Calculated properties

1. ScCu on top of BP (001): r2SCAN interface energy -0.36 J/m2
2. MgIn on top of O-terminated diamond (001): r2SCAN interface energy -5.64 J/m2